Computed values

Sb on Ge's site in BaGeOF4 (space group Pbcm) was studied in r2SCAN with HSE06 band edges, where its emission width at 300 K (hole capture at charge -1) equals 0.82 eV.

Nickel substituting for magnesium in Bi2 Mg1 O4 (space group C2/m) was studied in r2SCAN with HSE06 band edges, where its emission width at 300 K (electron capture at charge +1) equals 0.64 eV.

An oxygen vacancy in Er1 Na1 O2 (space group C2/c) (site 8f at 0.21 0.44 0.21) was studied in r2SCAN with HSE06 band edges, where its emission width at 300 K (electron capture at charge +2) equals 0.60 eV.

Fe on Sc's site in Sc2Te3 (space group Fddd) (site 16g at 0.12 0.12 0.04) was studied in r2SCAN+rVV10 with HSE06 band edges, where its emission width at 300 K (electron capture at charge 0) equals 0.24 eV.

Within r2SCAN with HSE06 band edges, nitrogen substituting for oxygen in Bi3 In1 Mo2 O12 (space group C2/c) (site 8f at 0.09 0.48 0.09) is found to have an emission width at 300 K (electron capture at charge 0) of 0.52 eV.

Within r2SCAN with HSE06 band edges, zirconium substituting for yttrium in C3 N6 Y2 (space group C2/m) (remark: further charges may be stable) is found to have an emission width at 300 K (hole capture at charge 0) of 0.48 eV.

Within r2SCAN with HSE06 band edges, P on Si's site in LaSiBO5 (space group P31) is found to have an emission width at 300 K (hole capture at charge -3) of 0.70 eV.

Carbon substituting for silicon in α-quartz SiO2 (space group P3221) was studied in r2SCAN with HSE06 band edges, where its emission width at 300 K (electron capture at charge +1) equals 1.06 eV.

Within r2SCAN with HSE06 band edges, chlorine substituting for oxygen in Ba1 Ni1 O2 (space group Cmcm) is found to have an emission width at 300 K (electron capture at charge +1) of 0.54 eV.

A lithium-on-calcium antisite defect in Ca1 Ge1 Li2 O4 (space group I-42m) was studied in r2SCAN with HSE06 band edges (remark: further charges may be stable), where its emission width at 300 K (electron capture at charge 0) equals 0.70 eV.

Magnesium substituting for aluminum in Al4 Ba6 O15 Sc2 (space group P2/c) (site 4g at 0.25 0.25 0.05) was studied in r2SCAN with HSE06 band edges (remark: further charges may be stable), where its emission width at 300 K (electron capture at charge 0) equals 0.67 eV.

Er on Ga's site in Ga2O3 (space group Pbcn) was studied in r2SCAN with HSE06 band edges (remark: further charges may be stable), where its emission width at 300 K (electron capture at charge +1) equals 0.72 eV.

Within r2SCAN with HSE06 band edges, germanium substituting for arsenic in As1 F6 Li1 (space group R-3) (remark: further charges may be stable) is found to have an emission width at 300 K (electron capture at charge 0) of 0.89 eV.

Within r2SCAN with HSE06 band edges, aluminum substituting for hafnium in polar orthorhombic HfO2 (space group Pca21) (remark: further charges may be stable) is found to have an emission width at 300 K (electron capture at charge 0) of 0.71 eV.

Lithium substituting for calcium in dmitryivanovite (CaAl2O4) (site 4e at 0.47 0.24 0.15) was studied in r2SCAN with HSE06 band edges, where its emission width at 300 K (electron capture at charge 0) equals 0.83 eV.

A nitrogen interstitial in orthorhombic ZnGeN2 (space group Pna21) was studied in r2SCAN with HSE06 band edges, where its emission width at 300 K (hole capture at charge 0) equals 0.61 eV.

Within r2SCAN with HSE06 band edges, an indium-on-yttrium antisite defect in h-YInO3 (site 4b at 1/3 2/3 0.04) is found to have an emission width at 300 K (electron capture at charge +1) of 0.58 eV.

Within r2SCAN+rVV10 with HSE06 band edges, fluorine substituting for selenium in Ba1 Se3 (space group P-421m) (site 4e at 0.19 0.69 0.48) is found to have an emission width at 300 K (electron capture at charge 0) of 0.32 eV.

Within r2SCAN with HSE06 band edges, lithium substituting for zinc in Mg1 S3 Zn2 (space group Imm2) is found to have an emission width at 300 K (electron capture at charge 0) of 0.45 eV.

Within r2SCAN with HSE06 band edges, Zn vacancy in Mg2ZnS3 (space group Cc) (remark: further charges may be stable) is found to have an emission width at 300 K (electron capture at charge -1) of 0.43 eV.

Nitrogen substituting for oxygen in wolframite-type MgWO4 (site 4g at 0.28 0.39 0.06) was studied in r2SCAN with HSE06 band edges (remark: further charges may be stable), where its emission width at 300 K (electron capture at charge 0) equals 0.71 eV.

Sodium substituting for gallium in cubic GaAs was studied in DD-RSH-CAM (remark: further charges may be stable), where its emission width at 300 K (hole capture at charge -2) equals 0.25 eV.

An aluminum interstitial in Al4 B6 O15 (space group R3) was studied in r2SCAN with HSE06 band edges (remark: further charges may be stable), where its emission width at 300 K (electron capture at charge +3) equals 0.90 eV.

S on Cd's site in CdS (space group P63mc) (site 2b at 1/3 2/3 0.17) was studied in r2SCAN+rVV10 with HSE06 band edges, where its emission width at 300 K (electron capture at charge +1) equals 0.41 eV.

Within r2SCAN with HSE06 band edges, carbon substituting for nitrogen in Ca4 N4 Ti1 (space group P-1) (site 2i at 0.12 0.17 0.57) is found to have an emission width at 300 K (hole capture at charge -1) of 0.43 eV.

An oxygen vacancy in Ba1 H1 I3 O9 (space group P21/c) (site 4e at 0.23 0.63 0.49) was studied in r2SCAN with HSE06 band edges (remark: further charges may be stable), where its emission width at 300 K (electron capture at charge +1) equals 0.58 eV.

Within r2SCAN with HSE06 band edges, an aluminum-on-selenium antisite defect in chalcopyrite CuAlSe2 (space group I-42d) is found to have an emission width at 300 K (electron capture at charge +1) of 0.24 eV.

Chlorine substituting for oxygen in As1 O5 Sb1 (space group P212121) (site 4a at 0.05 0.5 0.97) was studied in r2SCAN with HSE06 band edges, where its emission width at 300 K (hole capture at charge -1) equals 0.62 eV.

Within r2SCAN+rVV10 with HSE06 band edges, chromium substituting for magnesium in Cd3 Mg1 Te4 (space group Amm2) is found to have an emission width at 300 K (hole capture at charge -1) of 0.23 eV.

A molybdenum-on-scandium antisite defect in Mo1 O12 Sc6 (space group R-3) was studied in r2SCAN with HSE06 band edges (remark: further charges may be stable), where its emission width at 300 K (hole capture at charge +2) equals 0.67 eV.

Within r2SCAN with HSE06 band edges, hydrogen at an interstitial site in Au1 Ba1 F1 S1 (space group Cmme) is found to have an emission width at 300 K (hole capture at charge 0) of 0.34 eV.

An oxygen vacancy in O12 Tm6 U1 (space group R-3) (site 18f at 0.03 0.22 0.4) was studied in r2SCAN with HSE06 band edges (remark: further charges may be stable), where its emission width at 300 K (hole capture at charge +1) equals 0.59 eV.